Computed values

We ran r²SCAN on Co<sub>2</sub>Ir<sub>2</sub>Ru (No. 164) and found that its energy above the convex hull is 62 meV/atom, its cohesive energy is 5.96 eV/atom, its electronic DOS g(E<sub>F</sub>) is 0.83 per eV per atom, its Sommerfeld constant without mass enhancement is 9.75 mJ/(mol K²), its D<sub>calc</sub> is 15.5 g/cm3 and its ΔE<sub>f</sub> with SOC is 0.028 eV/atom.
We ran r2SCAN, harmonic, at constant volume on D023 Al<sub>3</sub>Hf and found that its constant-volume heat capacity at 298 K (r2SCAN, harmonic approximation) is 88.8 J/(mol K).
We ran r²SCAN on Heusler Cu2ZrAl (Fm-3m) and found that its energy above the convex hull is 7 meV/atom, its cohesive energy is 4.66 eV/atom, its electronic DOS g(E<sub>F</sub>) is 0.30 per eV per atom, its Sommerfeld constant without mass enhancement is 2.80 mJ/(mol K²) and its D<sub>calc</sub> is 6.82 g/cm3.
When Hf3ZrO8 (I-42m) is calculated with GGA-PBEsol, the average linear thermal expansion coefficient at 300 K is 11.92 10⁻⁶/K, the Grüneisen constant γ at 300 K is 2.433, the C<sub>p</sub>(300 K) is 233.2 J/(mol K) and the standard entropy at 298.15 K is 242.4 J/(mol K).
When Ag<sub>2</sub>Pd<sub>3</sub>Sn (No. 65) is calculated with r²SCAN, the energy above the convex hull is 42 meV/atom, the cohesive energy is 3.84 eV/atom, the electronic DOS g(E<sub>F</sub>) is 0.25 per eV per atom, the Sommerfeld constant without mass enhancement is 3.54 mJ/(mol K²), the D<sub>calc</sub> is 10.96 g/cm3 and the ΔE<sub>f</sub> with SOC is -0.288 eV/atom.
When BMnW (No. 127) is calculated with PBEsol+DMFT, the electronic specific heat coefficient is 12.009 mJ/(mol K²).
We ran r²SCAN on CaGePtZn<sub>2</sub> (No. 44) and found that its energy above the convex hull is 99 meV/atom, its cohesive energy is 3.48 eV/atom, its electronic DOS g(E<sub>F</sub>) is 0.43 per eV per atom, its Sommerfeld constant without mass enhancement is 5.05 mJ/(mol K²), its D<sub>calc</sub> is 7.92 g/cm3 and its ΔE<sub>f</sub> with SOC is -0.547 eV/atom.
When HfNiP (No. 194) is calculated with PBEsol+DMFT, the electronic specific heat coefficient is 4.377 mJ/(mol K²).
We ran PBEsol+DMFT on Fe<sub>2</sub>Mn<sub>3</sub>Ni<sub>2</sub> (No. 44) and found that its electronic specific heat coefficient is 60.711 mJ/(mol K²).
We ran r²SCAN on Ti6CN (C2/m) and found that its energy above the convex hull is 60 meV/atom, its cohesive energy is 5.84 eV/atom, its electronic DOS g(E<sub>F</sub>) is 0.66 per eV per atom, its Sommerfeld constant without mass enhancement is 12.48 mJ/(mol K²) and its D<sub>calc</sub> is 4.57 g/cm3.
We ran r²SCAN on IrRh<sub>4</sub>Zn<sub>5</sub> (No. 123) and found that its energy above the convex hull is 18 meV/atom, its cohesive energy is 4.01 eV/atom, its electronic DOS g(E<sub>F</sub>) is 0.53 per eV per atom, its Sommerfeld constant without mass enhancement is 12.5 mJ/(mol K²), its D<sub>calc</sub> is 11.58 g/cm3 and its ΔE<sub>f</sub> with SOC is -0.380 eV/atom.
When MnRu3Al4 (I4/mmm) is calculated with r²SCAN, the energy above the convex hull is 0.0 meV/atom, the cohesive energy is 5.26 eV/atom, the electronic DOS g(E<sub>F</sub>) is 0.28 per eV per atom, the Sommerfeld constant without mass enhancement is 5.28 mJ/(mol K²) and the D<sub>calc</sub> is 7.19 g/cm3.
When C<sub>3</sub>N<sub>3</sub>Ti<sub>4</sub>V<sub>2</sub> (No. 156) is calculated with PBEsol+DMFT, the electronic specific heat coefficient is 37.45 mJ/(mol K²).
We ran r²SCAN on La<sub>2</sub>O<sub>4</sub>SiTe (No. 57) and found that its isochoric molar heat capacity at 50 K is 40.0 J/(mol K), its isochoric molar heat capacity at 100 K is 84.0 J/(mol K), its isochoric molar heat capacity at 200 K is 130.4 J/(mol K), its isochoric molar heat capacity at 298 K is 154.4 J/(mol K), its isochoric molar heat capacity at 600 K is 184.0 J/(mol K) and its isochoric molar heat capacity at 1000 K is 193.6 J/(mol K).
We ran r²SCAN on ordered In<sub>1.75</sub>Ga<sub>0.25</sub>O<sub>3</sub> (No. 15) and found that its isochoric molar heat capacity at 50 K is 14.0 J/(mol K), its isochoric molar heat capacity at 100 K is 40.0 J/(mol K), its isochoric molar heat capacity at 200 K is 79.0 J/(mol K), its isochoric molar heat capacity at 298 K is 98.5 J/(mol K), its isochoric molar heat capacity at 600 K is 117.0 J/(mol K) and its isochoric molar heat capacity at 1000 K is 122.0 J/(mol K).
We ran r2SCAN with the coupling to phonons on Nb<sub>3</sub>Ti (No. 71) (spin-orbit: if heavy) and found that its r2SCAN electronic specific heat coefficient γ, including any spin-orbit correction is 36.99 mJ/(mol K²). Measurements on Ti0.25Nb0.75 (alloy, Im-3m) find a Sommerfeld coefficient of 10.22 mJ/(mol K²) (normal state, low-temperature specific heat).